Simulation summary

Au2Zn8Sn (C2/m) was studied in r²SCAN, where its Fermi-level DOS including spin-orbit effects equals 0.34 per eV per atom. Within r2SCAN+rVV10, Ca4NTe2 (I4/mmm) is found to have a Fermi-level DOS including spin-orbit effects of 0.46 per eV per atom. D019 Fe3Sn (P6_3/mmc) was studied in r²SCAN, where its Fermi-level DOS including spin-orbit effects equals 0.52 per eV per atom. WMn2 (P6_3/mmc) was studied in r²SCAN, where its Fermi-level DOS including spin-orbit effects equals 0.73 per eV per atom and its E_coh (SOC) equals 4.58 eV atom⁻¹.